Calculated properties

| compound | space group | theory | conventional cell volume (8 atoms) [Å³] |
|---|---|---|---|
| Tl3TaS4 | No. 215 | HSEsol | 437.9 |